We ran DD-RSH-CAM on a vacant sulfur site in BaPd2S4 (No. 11) (2e (0.8, 0.25, 0.51)) and found that its transition level above valence band (+1/0) is 0.53 eV and its transition level below conduction band (+1/0) is 1.51 eV.
When Rb2Sc2USe6 (No. 12) is calculated with r2SCAN+rVV10, the hole mass (along a) is 3.5 m_e and the hole mass (along b) is 5.0 m_e.
When hole transport in wurtzite InSb (No. 186) is calculated with r2SCAN with spin–orbit coupling (remark: The undoped crystal's own electrons and holes change the coefficient by 10 μV/K or more up to 10¹⁹ per cm³ at 300 K, up to 10¹⁹ at 600 K and up to 10¹⁹ at 900 K, and the second set's often at heavier doping and lower temperature too. Those values, of which some even have their sign reversed, hang on the gap, and on giving electrons and holes the same relaxation time. r2SCAN can close a real gap. HSE06 gives these bands a gap of 0.12 eV), the Seebeck coefficient at 900 K (doping 1e+18 per cm³) is -89 μV/K, the Seebeck coefficient at 900 K (doping 1e+19 per cm³) is 41 μV/K and the Seebeck coefficient at 900 K (doping 1e+20 per cm³) is 171 μV/K.
When Ca2NbN3 (No. 36) is calculated with DFT-r2SCAN, the isochoric specific heat at 298 K is 0.533 J/(g K).
When La3NiPt2Zn3 (No. 189) is calculated with DFT-r2SCAN, the field gradient's asymmetry (La) is 0.94, the quadrupole coupling size (La) is 23.7 MHz, the highest NQR line (La) is 4.60 MHz, the field gradient Vzz (Zn) is 3.26 ×10²¹ V/m² and the field gradient's asymmetry (Zn) is 0.08.
We ran r2SCAN+rVV10 on KPuS2 (No. 166) and found that its electrons per atom (filled shells, K 3p) is 6.0, its band centre from the valence band top (filled shells, K 3p) is -14.46 eV, its electrons per atom (filled shells, Pu 6d) is 2.0, its electrons per atom (filled shells, Pu 5f) is 5.3, its band centre from the valence band top (filled shells, Pu 5f) is -1.03 eV and its electrons per atom (filled shells, S 3p) is 4.7.
We ran r2SCAN+rVV10 on La3PtSe2 (No. 71) and found that its nearest neighbours (La–Pt) is 2.89 Å and its nearest neighbours (La–Se) is 3.06 Å.
We ran DFT-r2SCAN on T-YTaO4 (No. 88) (remark: elastically unstable) and found that its elastic constant (C11) is 259 GPa, its elastic constant (C12) is 139 GPa, its elastic constant (C13) is 68.3 GPa, its elastic constant (C33) is 221 GPa, its elastic constant (C44) is 32.4 GPa and its elastic constant (C66) is -20.7 GPa.
When CuFeCrO4 (No. 91) is calculated with r2SCAN+U, the magnetic moment is 1.00 μB per atom.
When Cu2IrO5 (No. 15) is calculated with DFT-r2SCAN, the vibrational free energy (50 K) is 66 meV/atom, the vibrational free energy (100 K) is 64 meV/atom, the vibrational free energy (200 K) is 56 meV/atom, the vibrational free energy (298 K) is 40 meV/atom, the vibrational free energy (600 K) is -45 meV/atom and the vibrational free energy (1000 K) is -213 meV/atom.
We ran r2SCAN+rVV10 with HSE06 band edges on Y on Cd's site in CdIn4As4Se (R3m) (in the growth that favours it most) and found that its formation energy with Fermi level at valence band top (charge +1) is 0.67 eV and its formation energy with Fermi level at valence band top (charge 0) is 1.09 eV.
When Tl2S (No. 12) is calculated with DFT-PBEsol, the formation energy is -0.26 eV per atom. In the lab, Tl2S (R-3) shows a formation enthalpy of -22.7 kcal/mol (298 K).
When Ag2CuInF6 (P21/c) is calculated with DFT-HSE06, the computed band gap is 0.44 eV.
We ran r2SCAN+rVV10 with HSE06 band edges on the 2D heterostructure LaOCl/MoO3 (remark: this method failed a lab check: barrier for holes) and found that its hole barrier from the lower sheet into the upper is -1.55 eV.
When NbPd3(112) (I4/mmm) on top of HfO2(210) (Pca2_1) is calculated with r2SCAN+rVV10 (remark: this method failed a lab check: work of separation), the work of separation is 2.23 J/m².
We ran DFT-r2SCAN on Gd2Sc2Si2C (No. 139) and found that its electrons per atom (filled shells, Gd 5d) is 2.0, its electrons per atom (filled shells, Gd 4f) is 7.0, its band centre from the Fermi level (filled shells, Gd 4f) is -5.48 eV, its electrons per atom (filled shells, Sc 3d) is 1.8, its electrons per atom (filled shells, Si 3p) is 3.3 and its band centre from the Fermi level (filled shells, Si 3p) is -1.98 eV.
When SrLi4Ge3 (No. 123) is calculated with DFT-r2SCAN, the density is 3.295 g/cm³, the mean distance to the nearest neighbour is 2.660 Å, the lattice constant a is 4.399 Å, the lattice constant c is 8.680 Å and the mean distance from the Li site to its 5 nearest neighbours is 2.759 Å.
We ran DFT-r2SCAN on ScTi2Ni2 (P4/mbm) and found that its quadrupole coupling size (Ti) is 13.2 MHz, its highest NQR line (Ti) is 2.82 MHz, its field gradient Vzz (Ni) is 3.78 ×10²¹ V/m², its field gradient's asymmetry (Ni) is 0.61, its quadrupole coupling size (Ni) is 14.8 MHz and its highest NQR line (Ni) is 7.85 MHz.
When BaNb4O6(001) (P4/mmm) on top of NbB(001) (Cmcm) is calculated with r2SCAN+rVV10, the work of separation is 2.74 J/m², the shortest distance across is 2.08 Å and the contact potential is -0.18 eV.
We ran r2SCAN with HSE06 band edges on Sr vacancy in SrSi7P10 (P1) (in the growth that favours it most) (remark: further charges may be stable) and found that its formation energy with Fermi level at valence band top (charge +2) is 0.96 eV, its formation energy with Fermi level at valence band top (charge +1) is 1.95 eV, its formation energy with Fermi level at valence band top (charge -1) is 2.70 eV and its formation energy with Fermi level at valence band top (charge -2) is 3.45 eV.
We ran PET-OMat-S (machine-learned potential) on Ca2GaSe4 (P21/c) and found that its shear modulus (Hill average) is 16.44 GPa, its Young's modulus (Hill average) is 41.50 GPa, its Poisson's ratio (Hill average) is 0.262, its longitudinal speed of sound in a polycrystal is 3.505 km/s, its transverse speed of sound in a polycrystal is 1.990 km/s and its elastic Debye temperature is 220.6 K.
We ran r2SCAN+U on LaCrO4 (P21/c) and found that its rms displacement at 298 K (La, a) is 0.078 Å, its rms displacement at 298 K (La, b) is 0.077 Å, its rms displacement at 298 K (La, c) is 0.080 Å, its rms displacement at 298 K (Cr, a) is 0.067 Å, its rms displacement at 298 K (Cr, b) is 0.077 Å and its rms displacement at 298 K (Cr, c) is 0.076 Å.
When KBaHgSb (No. 216) is calculated with PET-MAD-S 1.6+D3(BJ) (machine-learned potential), the lowest optical phonon at the zone centre (negative if imaginary) is 44.23 cm⁻¹.
We ran DFT-r2SCAN on Mg2Rh12P7 (No. 174) and found that its wavelength (dip in reflectance) is 540 nm and its reflectance (dip in reflectance) is 48 %.
When Sc4AuSiC2 (P-6m2) is calculated with DFT-r2SCAN, the absorption of a small sphere in water (400 to 700 nm) is 17 μm²/μm³ and the absorption of a small sphere in water (700 to 1350 nm) is 5.2 μm²/μm³.
We ran DFT-PBEsol on Ir3PtMn (No. 160) (at 2.5 GPa) and found that its lattice constant a is 2.681 Å, its lattice constant c is 32.69 Å, its density is 20.24 g/cm³, its mean distance to the nearest neighbour is 2.594 Å and its mean distance from the Mn site to its 12 nearest neighbours is 2.613 Å.
When Ta3Mo (Cmmm) is calculated with DFT-r2SCAN, the absorption of a small sphere in water (400 to 700 nm) is 14 μm²/μm³ and the absorption of a small sphere in water (700 to 1350 nm) is 5.1 μm²/μm³.
We ran r2SCAN with HSE06 band edges on a native aluminum interstitial in InAl2P3 (No. 9) (under the most favorable growth conditions for the defect) (remark: further charges may be stable) and found that its formation energy with Fermi level at valence band top (charge +3) is -0.03 eV, its formation energy with Fermi level at valence band top (charge +2) is 1.17 eV, its formation energy with Fermi level at valence band top (charge +1) is 2.76 eV and its formation energy with Fermi level at valence band top (charge 0) is 5.03 eV.
We ran r2SCAN+rVV10 shifted to the HSE06 gap on C9H7FeO4 (P-1) and found that its onset of direct absorption at 1 per μm is 3.19 eV, its computed onset above band gap is 0.03 eV, its onset of direct absorption at 10 per μm is 3.73 eV, its direct absorption at 589 nm is 0.00 per μm and its efficiency of an ideal solar cell 0.5 μm thick by direct absorption is 1.6 %.
When TiZrMoIr (F-43m) is calculated with TPSS, the formation energy is -0.54 eV per atom.
We ran Boltzmann equation in r2SCAN+rVV10 on NaAlSb4 (No. 62) (temperature: 300) and found that its mean lattice thermal conductivity at 300 K by the Boltzmann equation in r2SCAN is 0.87 W/(m K), its lattice thermal conductivity in its worst direction at 300 K by the Boltzmann equation in r2SCAN is 0.49 W/(m K), its ratio of the best direction's lattice thermal conductivity to the worst's at 300 K by the Boltzmann equation in r2SCAN is 3.32, its mean width of the phonons, as a share of their frequency, at 300 K by the Boltzmann equation in r2SCAN is 3.61 % and its share of the lattice thermal conductivity that is tunnelling between modes at 300 K by the Boltzmann equation in r2SCAN is 12.51 %.
When n-type carriers in PON (No. 24) is calculated with r2SCAN with spin–orbit coupling, the Seebeck coefficient at 900 K (doping 1e+18 per cm³) is -699 μV/K, the Seebeck coefficient at 900 K (doping 1e+19 per cm³) is -501 μV/K, the Seebeck coefficient at 900 K (doping 1e+20 per cm³) is -310 μV/K and the Seebeck coefficient at 900 K (doping 1e+21 per cm³) is -145 μV/K.